Computed values

DFT-PBEsol predicts that orthorhombic BaZn (Pnma) (remark: doubtful) has a volume of the unit cell of 264.8 Å³ and a number of formula units Z of 4.
DFT (r2SCAN) gives CaTh2Cu2P4 (R-3m) a volume of the unit cell (hexagonal axes, Z = 3) of 577.3 Å³.
DFT-PBEsol predicts that cubic HfPdCuSn (F4̄3m) has a volume of the unit cell (16 atoms) of 267.1 Å³.
HSEsol predicts that Fr2AgTaS4 (Fddd) has a volume of the unit cell of 2126 Å³, a number of formula units Z of 8 and a volume per atom of 33.22 Å³.
WC predicts that monoclinic SnO₂ (C2/m) has a volume of the unit cell (Z = 6) of 236.7 Å³.
PET-OMat-S+D3(BJ) (machine-learned potential) predicts that ZnThN2 (Pmmn) has a volume of the unit cell of 122.6 Å³ and a number of formula units Z of 2.
DFT-PBEsol predicts that orthorhombic CsVO₃ (Pbcm) has a volume of the unit cell of 380.0 Å³ and a number of atoms in the cell of 20.
DFT (r2SCAN) predicts that monoclinic CsKAs₂O₄ (C2) has a volume of the unit cell (16 atoms) of 325.1 Å³.
DFT-PBEsol gives tetragonal Ti₄PdAu (P4/mmm) a volume of the unit cell (Z = 1) of 96.49 Å³ and a volume per atom of 16.08 Å³.
DFT (r2SCAN) gives Rb3BiSb2O6 (P-3m1) a volume of the unit cell (Z = 1) of 250.4 Å³ and a volume per atom of 20.87 Å³.
DFT (r2SCAN) predicts that tetragonal Rh₃Co₅ (I4̄m2) has a volume of the unit cell (Z = 2) of 197.6 Å³.
hybrid DFT (HSE06) gives orthorhombic Ta₄Ga₃Al (Pmm2) a volume of the unit cell of 130.2 Å³, a number of formula units Z of 1 and a volume per atom of 16.27 Å³.
DFT-PBE predicts that hexagonal LiSrSeI (P6₃mc) has a volume of the unit cell (8 atoms) of 260.0 Å³.
r²SCAN+rVV10 gives monoclinic InBrF₂ (Cc) a volume of the unit cell of 295.7 Å³ and a number of formula units Z of 4.
r²SCAN+rVV10 predicts that orthorhombic Na₅TlF₈ (Immm) has a volume of the unit cell (28 atoms) of 406.3 Å³.
DFT (r2SCAN) gives rhombohedral Rb₄ZnF₆ (R3̄c) a volume of the unit cell (hexagonal axes, Z = 6) of 1249 Å³.
DFT (r2SCAN) predicts that purple plague (AuAl2) (Fm-3m) has a volume of the unit cell of 217.1 Å³ and a number of formula units Z of 4.
r²SCAN+U predicts that triclinic Na₂FeU₂(C₂O₄)₆·4H₂O (P1̄) has a volume of the unit cell (Z = 1) of 586.2 Å³.
DFT-PBE gives hafnon (HfSiO₄) a volume of the unit cell of 261.6 Å³ and a number of atoms in the cell of 24.
DFT (r2SCAN) gives monoclinic AuCoS₂ (P2/c) a volume of the unit cell of 132.8 Å³, a number of atoms in the cell of 8 and a volume per atom of 16.60 Å³.
DFT (r2SCAN) predicts that triclinic Pd₈AsS₇ (P1) has a volume of the unit cell (Z = 1) of 281.9 Å³.
DFT-PBEsol predicts that trigonal Ru₂AlSi₂ (P3̄m1) has a volume of the unit cell of 71.17 Å³ and a number of atoms in the cell of 5.
DFT (r2SCAN) predicts that tetragonal Ta₃Cu₂ (I4/mmm) has a volume of the unit cell of 155.6 Å³ and a number of atoms in the cell of 10.
r²SCAN+rVV10 gives Tl2Cd3Se4 (P-3m1) a volume of the unit cell of 519.3 Å³ and a number of atoms in the cell of 18.
DFT (r2SCAN) gives tetragonal AgMgSe₂ (P4/mmm) a volume of the unit cell (4 atoms) of 82.12 Å³ and a volume per atom of 20.53 Å³.
r²SCAN+rVV10 predicts that monoclinic Fe₂PdS₄ (C2/c) has a volume of the unit cell of 556.4 Å³ and a number of formula units Z of 4.
HSE12 predicts that orthorhombic Ba₂Au₃Ga (Pmm2) has a volume of the unit cell (6 atoms) of 171.6 Å³.
DFT-PBEsol predicts that tetragonal LuScV₂O₈ (I4̄) has a volume of the unit cell of 257.6 Å³ and a number of atoms in the cell of 24.
DFT (r2SCAN) predicts that LaDyNi3P3O (P4/nmm) has a volume of the unit cell (18 atoms) of 271.3 Å³.
PET-OMat-S (machine-learned potential) gives tetragonal MnFePdNi₅ (P4/mmm) a volume of the unit cell of 94.58 Å³ and a number of formula units Z of 1.
DFT (r2SCAN) predicts that Cu4O3 (I41/amd) has a volume of the unit cell (28 atoms) of 331.2 Å³.
HSE06+D3(BJ) predicts that Nb3SeTe8 (C2/m) has a volume of the unit cell (Z = 2) of 604.2 Å³.